Computed values

crystal & space group & case & theory & remark & result \\
\hline
Ba3Y2MoO9 & Immm & - & r2SCAN meta-GGA & - & volume 15.5 Å^3/atom \\
Ti$_2$Rh$_9$Pd & P4/mmm, No. 123 & - & r2SCAN meta-GGA & - & interband ε$_2$ at 3 eV 25; interband ε$_2$ at 5 eV 5.9 \\
NbRu6In5 & Cmmm & - & r2SCAN meta-GGA & - & main component V$_{zz}$ of the EFG tensor at Nb 0.79 ×10²¹ V/m²; EFG asymmetry (Nb) 0.23; absolute value of the nuclear quadrupole coupling constant of niobium 6.13 MHz; frequency of the uppermost Nb NQR line 1.02 MHz \\
InGeAsS & R3m & - & r²SCAN+rVV10 & - & volume 25.3 Å^3/atom \\
silver aluminium selenide & P-4m2, No. 115 & +1.5% biaxial strain in the (001) plane & DFT (PBEsol) & - & median photon energy of the optical transitions 4.759 eV; ΔE vs. the undeformed cell 1.808 meV atom⁻¹; half-trace of the in-plane stress tensor (compression negative) 0.847 GPa \\
silver diphosphide & P2$_1$/c, No. 14 & - & HSE06 hybrid DFT & - & calculated smallest direct gap 1.35 eV; calculated E$_g$ (with SOC) 1.23 eV \\
BaAg$_2$Ta$_2$O$_7$ & I4/mmm, No. 139 & - & r2SCAN meta-GGA & - & rigidity modulus 62.0 GPa; Young's modulus E 165 GPa; lateral contraction ratio ν 0.33; volumetric mass density 8.07 g cm⁻³; bulk modulus under hydrostatic loading 154 GPa; universal anisotropy 0.94 \\
La2RhGe3 & P6/mmm & - & r2SCAN meta-GGA & - & L* (CIELAB colour) 76; CIE 1976 a* coordinate -2; b* value 7; CIELAB chroma 8 \\
DyWO$_4$Br & P-1, No. 2 & - & r2SCAN meta-GGA & without LO-TO splitting & ω$_{max}$(Γ) 997 cm^-1 \\
Rb$_2$VI$_4$Cl$_2$ & C2/m, No. 12 & - & r²SCAN+U+rVV10 & - & m$_e$* 4.70 m₀ \\
BaCaGe & Pnma, No. 62 & - & r2SCAN meta-GGA & - & high-frequency relative permittivity 14.2; ionic permittivity 15.4; refractive index 3.77; linear birefringence 0.155; reflectance in the transparent region below the gap 0.338; electronic polarizability 19.5 Å³ per formula unit \\
TaGeSe2 & P-6m2 & - & PET-MAD-S 1.6 (machine-learned potential) & - & lowest zone-centre optic mode frequency (negative when imaginary) 34.19 cm^-1 \\
Na3ScSb2Se6 & C2/m & - & r²SCAN+rVV10 & - & energy above the hull (EAH) 16 meV atom⁻¹; cohesive energy E$_c$ 3.55 eV atom⁻¹; volumetric mass density 4.70 g cm⁻³; formation enthalpy with spin-orbit coupling -1.095 eV atom⁻¹ \\
BaMgAl3 & F222 & - & r2SCAN meta-GGA & - & DOS near E$_F$ (about ±0.4 eV) 0.347 states/eV per atom; highest Gamma-point phonon wavenumber of the calculated cell 318.1 cm^-1 \\
Dy$_4$RhIn & F-43m, No. 216 & - & r2SCAN meta-GGA & - & Fermi-level DOS projected onto Dy 5d orbitals (per eV per Dy atom) 0.55; Fermi-level DOS projected onto Rh 4d orbitals (per eV per Rh atom) 0.14; Fermi-level DOS projected onto In 5s orbitals (per eV per In atom) 0.009; Fermi-level DOS projected onto In 5p orbitals (per eV per In atom) 0.29 \\
MnCo$_2$ZnC & P4/mmm, No. 123 & - & r2SCAN meta-GGA & - & unscreened plasma frequency 4.20 eV; root mean square (RMS) electron velocity on the Fermi surface 3.39 ×10⁵ m/s; ρλ 10.7 ×10⁻¹⁶ Ω m²; plasma frequency along the direction where it is lowest 3.29 eV; Drude plasma energy (maximum over directions) 5.61 eV; ρλ product along the best axis 5.27 ×10⁻¹⁶ Ω m² \\
GaB$_3$N$_3$P(11-20) surface & P3m1, No. 156 & 5.8 Å film & optPBE-vdW & doubtful: it includes the strain energy of another functional's geometry & surface energy per unit area -0.71 J/m² \\
YCu$_5$O$_4$ & P2/c, No. 13 & - & r2SCAN meta-GGA & - & calculated smallest direct gap 0.45 eV \\
InGa$_2$N$_3$ & Cmc2$_1$, No. 36 & at 600 K & r2SCAN meta-GGA & - & Λ$_{median}$ of heat-carrying phonons 140 nm; median heat-carrier speed 3.4 km s⁻¹; median phonon scattering time for heat-carrying modes 34 ps \\
YMg$_2$ & Pnma, No. 62 & - & r2SCAN meta-GGA & - & interband ε$_2$ at 3 eV 9.3; interband ε$_2$ at 5 eV 5.2 \\
Li$_3$InBr$_6$ & C2/c, No. 15 & - & HSE06 hybrid DFT & - & calculated energy gap 3.91 eV \\
Ca$_2$PdSn$_3$ & Cm, No. 8 & - & r2SCAN meta-GGA & - & formation enthalpy -0.65 eV atom⁻¹ \\
MgFeRhO$_4$ & P4$_1$22, No. 91 & - & r²SCAN+U & - & electron DOS mass m$_{de}$ 3.6 m₀; effective density of states in the conduction band at 300 K 1.7e+20 cm⁻³; CB1–CB2 separation within the CBM spin channel 0.06 eV; m$_h$ 3.6 m₀; density-of-states mass m$_d$* for holes 3.4 m₀; 300 K effective density of valence-band states N$_V$ 1.6e+20 cm⁻³ \\
LaNiPdAl & R3m, No. 160 & - & r2SCAN meta-GGA & - & volume 19.7 Å^3/atom \\
Ca8Rh & Fm-3m & - & DFT (PBEsol) & doubtful & DOS near E$_F$ (about ±0.2 eV) 0.779 states/eV per atom \\
HfTaGe(001) surface & P4/nmm, No. 129 & 22.2 Å film & r²SCAN+SOC & - & surface energy per unit area 2.21 J/m² \\
sodium lutetium sulfide(0001) surface & R-3m, No. 166 & top layer a half-occupied layer of Na, then S, from the bulk band edges & HSE06 hybrid DFT & - & E$_{vac}$ − E$_{VBM}$ 3.50 eV \\
ScMgPt2Al2 & P-3m1 & - & r2SCAN meta-GGA & - & density of states at the Fermi energy 0.44 per eV per atom \\
Pt$_2$RuAl$_4$ & R3m, No. 160 & - & r²SCAN+rVV10 & doubtful: the average over energy may be far from the value at the Fermi level itself, and can even change the other way & DOS near E$_F$ (about ±0.2 eV) 0.533 states/eV per atom \\
Ga$_2$AsP(001) [zincblende (100)] grown on GaAs(100), lattice match 2 & - & - & r²SCAN+rVV10 & - & shortest interatomic distance across the interface 2.44 Å; interface dipole Δ 0.04 eV \\
Ti$_2$Co$_3$Ni & R-3m, No. 166 & - & r2SCAN meta-GGA & - & magnetisation μ$_{0M}$ 0.44 T; spin polarization ratio at the Fermi level -34 % \\
Ti$_3$SiN & Cmcm, No. 63 & neutral v$_{N}$, N-rich & r2SCAN meta-GGA & - & energy of formation 4.70 eV \\